DFT results

According to SG4, monoclinic Al8AuPd7 (space group Cm, no. 8) has a conventional cell volume (32 atoms) of 488.1 Å³.
According to SCAN+rVV10, monoclinic Br2HIRb4 (space group P2/m, no. 10) has a conventional cell volume (8 atoms) of 322.4 Å³.
At the DFT-r2SCAN level, tetragonal Rh3Si (space group I4/mcm, no. 140) shows a conventional cell volume of 213.3 Å³ and a number of formula units Z of 4.
According to DFT-r2SCAN, rhombohedral LaO6Sr2Ta (space group R-3, no. 148) has a conventional cell volume (hexagonal axes) of 457.4 Å³ and a number of atoms in the cell of 30.
According to DFT-PBEsol, tetragonal AuNaORb2 (space group P4/mmm, no. 123) has a conventional cell volume of 139.8 Å³ and a number of atoms in the cell of 5.
At the DFT-r2SCAN level, rhombohedral GaMn2Ni4Sn (space group R-3m, no. 166) shows a conventional cell volume (hexagonal axes, Z = 3) of 307.7 Å³.
According to DFT-r2SCAN, monoclinic Ba2LaO6Ta (space group C2/m, no. 12) has a conventional cell volume of 323.8 Å³ and a number of atoms in the cell of 20.
At the DFT-r2SCAN level, rhombohedral CaMg2Pd9 (space group R-3, no. 148) shows a conventional cell volume (hexagonal axes, Z = 3) of 572.0 Å³.
At the r²SCAN+rVV10 level, monoclinic C8H5Cl2NO (space group P21/c, no. 14) shows a conventional cell volume of 799.7 Å³ and a number of atoms in the cell of 68.
At the DFT-r2SCAN level, hexagonal BNb5Pt3 (space group P63/mcm, no. 193) shows a conventional cell volume (Z = 2) of 285.1 Å³.
According to DFT-r2SCAN, melilite-type Ba2FeGe2O7 has a conventional cell volume (24 atoms) of 397.0 Å³ and a volume per atom of 16.54 Å³.
According to rigid-ion Morse (force field), ZrTiGe2O8 (space group Immm) has a conventional cell volume (24 atoms) of 252.9 Å³ and a volume per atom of 10.54 Å³.
At the r²SCAN+rVV10 level, monoclinic Ag2CdSe2SiTe2 (space group C2, no. 5) shows a conventional cell volume of 446.2 Å³ and a number of atoms in the cell of 16.
According to r²SCAN+rVV10, TiTa2Si6 (space group C222) has a conventional cell volume (Z = 2) of 255.4 Å³.
At the HISS level, orthorhombic Eu4SSe2Te (space group Cmmm, no. 65) shows a conventional cell volume of 489.9 Å³ and a number of formula units Z of 2.
According to EAM (force field), orthorhombic FeNi2Pt (space group Pmma, no. 51) has a conventional cell volume of 93.21 Å³ and a number of atoms in the cell of 8.
At the DFT-r2SCAN level, MgGa5O8 (space group P4332) shows a conventional cell volume (Z = 4) of 586.9 Å³ and a volume per atom of 10.48 Å³.
According to DFT-PBEsol, monoclinic O8RuTiV2 (space group Cm, no. 8) has a conventional cell volume (Z = 2) of 273.9 Å³ and a volume per atom of 11.41 Å³.
At the DFT-PBEsol level, rhombohedral Mn4Pt3 (space group R3, no. 146) (remark: not the ground state) shows a conventional cell volume (hexagonal axes) of 297.6 Å³ and a number of formula units Z of 3.
According to DFT-PBEsol, trigonal Cd5Se4Te2Zn (space group P3m1, no. 156) has a conventional cell volume of 349.0 Å³, a number of formula units Z of 1 and a volume per atom of 29.08 Å³.
At the r²SCAN+rVV10 level, monoclinic IrNi3Te8 (space group C2/m, no. 12) shows a conventional cell volume (Z = 2) of 557.3 Å³.
According to DFT-r2SCAN, LaYHf2Be5 (space group P-3m1) has a conventional cell volume of 320.9 Å³, a number of formula units Z of 2 and a volume per atom of 17.83 Å³.
According to DFT-r2SCAN, tetragonal Al2InN4Sc (space group I-4, no. 82) has a conventional cell volume of 200.0 Å³, a number of formula units Z of 2 and a volume per atom of 12.50 Å³.
At the revTPSS level, monoclinic Ba2GaSe4 (space group P21/c, no. 14) shows a conventional cell volume (Z = 8) of 1722 Å³.